## CuInSSe (space group No. 9), point defect Va_{In}
r2SCAN with HSE06 band edges results
remark: further charges may be stable
(+/-) CTL above the VBM: 0.26 eV
(+/-) CTL below the CBM: 0.75 eV
(-/3-) CTL above the VBM: 0.65 eV
(-/3-) CTL below the CBM: 0.35 eV

## Ba5Bi5In2 (space group No. 12), point defect Va_{In}[0], indium-rich environment
r2SCAN+rVV10 results
unrelaxed formation energy E_f: 0.10 eV

## vysotskite (PdS) (space group P42/m)
r2SCAN + spin-orbit coupling results
remark: The undoped crystal's own electrons and holes change the coefficient by 10 μV/K or more up to 10¹⁹ per cm³ at 300 K, up to 10²⁰ at 600 K and up to 10²¹ at 900 K, and the second set's often at heavier doping and lower temperature too. Those values, of which some even have their sign reversed, hang on the gap, and on giving electrons and holes the same relaxation time. r2SCAN usually makes a gap too narrow. HSE06 gives these bands a gap of 0.87 eV
undoped Seebeck coefficient at 300 K in the density-of-states scattering model: -294 μV/K
undoped Seebeck coefficient at 600 K in the density-of-states scattering model: -162 μV/K
undoped Seebeck coefficient at 900 K in the density-of-states scattering model: -120 μV/K

## C6H16N4O6 (space group No. 14)
DFT-HSE06 results
calculated lowest direct bandgap: 5.63 eV
calculated SOC-corrected band gap: 5.63 eV

## F6GaLiRb (space group No. 74)
DFT-HSE06 results
largest unsigned sphere-projected magnetic moment among fluorine sites: 0.76 μ_B

## SC16 ClCu
r2SCAN + spin-orbit coupling results
remark: The undoped crystal's own electrons and holes change the coefficient by 10 μV/K or more up to 10¹⁸ per cm³ at 600 K and up to 10¹⁹ at 900 K, and the second set's often at heavier doping and lower temperature too. Those values, of which some even have their sign reversed, hang on the gap, and on giving electrons and holes the same relaxation time. r2SCAN usually makes a gap too narrow. HSE06 gives these bands a gap of 2.13 eV
undoped electrical conductivity over relaxation time at 600 K: 0.0040 ×10¹⁸ per Ω m s
undoped electrical conductivity over relaxation time at 900 K: 0.10 ×10¹⁸ per Ω m s

## C3Cr2Y2 (space group No. 12)
DFT-r2SCAN results
ωp: 2.19 eV
rms band velocity at the Fermi level: 2.65 ×10⁵ m/s
lowest plasma frequency ωp: 1.50 eV
highest plasma frequency ωp in any direction: 3.01 eV

## AlCa2Ge3 (space group No. 62)
DFT-r2SCAN results
ρ × λ (worst axis): 238 ×10⁻¹⁶ Ω m²